Calculated properties

Zr2PdPtIn4 in P4/mmm by PET-OMat-S (machine-learned potential) → cell volume 160.8 Å³, number of atoms in the cell 8
Hg2SSe in Cm by GGA-PBEsol → cell volume 435.9 Å³, number of formula units Z 4
monoclinic Rb2CsKAg4Se4 in C2/m by r2SCAN meta-GGA → cell volume 720.0 Å³, number of atoms in the cell 24
InGa2B2Sb5 in R3m by GGA-PBEsol → cell volume (hexagonal axes, Z = 3) 755.3 Å³
WMo3 in Cmcm by r2SCAN meta-GGA → cell volume (16 atoms) 251.4 Å³, volume per atom 15.71 Å³
hexagonal FrYO2 in P63/mmc by GGA-PBEsol → cell volume 149.2 Å³, number of formula units Z 2
orthorhombic Ni5Si3 in Cmmm by r2SCAN meta-GGA → cell volume (16 atoms) 170.8 Å³, volume per atom 10.67 Å³
tetragonal KRbZrCl4Br2 in I-4 by HSE06 hybrid DFT → cell volume 589.6 Å³, number of formula units Z 2
iridarsenite (iridium diarsenide) by AM05 → cell volume 207.7 Å³, number of formula units Z 4
tetragonal Ni6GaAs in P4/mmm by N12 → cell volume 87.60 Å³, number of atoms in the cell 8
rhombohedral TiVC2 in R-3m by r2SCAN+rVV10 → cell volume (hexagonal axes, 12 atoms) 113.0 Å³
LaAuGe2 in R-3m by GGA-PBEsol → cell volume (hexagonal axes, Z = 3) 255.1 Å³
monoclinic CuMnRuO6 in C2/c by r2SCAN+U → cell volume 367.6 Å³, number of formula units Z 4, volume per atom 10.21 Å³
trigonal Sr3Ti2SnO9 in P-3m1 by r2SCAN meta-GGA → cell volume (15 atoms) 186.1 Å³
L12 HfRh3 by r2SCAN+D3(BJ) → cell volume 59.28 Å³, number of atoms in the cell 4
monoclinic Sr3PdCu in P21/m by r2SCAN meta-GGA → cell volume 333.3 Å³, number of formula units Z 2
hexagonal LiAuS in P63/mmc by BLYP → cell volume (6 atoms) 122.1 Å³, volume per atom 20.36 Å³
Ga5Al5BiSb7As2 in P1 by r2SCAN meta-GGA → cell volume 560.6 Å³, number of formula units Z 1
cubic Na6FeH8 in Fm-3m by r2SCAN meta-GGA → cell volume (Z = 4) 742.8 Å³
hexagonal SiSn in P-6m2 by GFN1-xTB (tight binding) → cell volume 109.1 Å³, number of formula units Z 2, volume per atom 27.27 Å³
rhombohedral Zr2Ti3N5 in R-3m by GGA-PBE → cell volume (hexagonal axes) 318.8 Å³, number of atoms in the cell 30, volume per atom 10.63 Å³
cubic BaSrHf2O6 in Fm-3m by PET-OMAD-S+D3(BJ) (machine-learned potential) → cell volume 552.2 Å³, number of atoms in the cell 40
orthorhombic Zr5Ga in Cmmm by r2SCAN meta-GGA → cell volume (12 atoms) 258.3 Å³
wurtzite boron monophosphide by r2SCAN+rVV10 → cell volume 46.52 Å³, number of atoms in the cell 4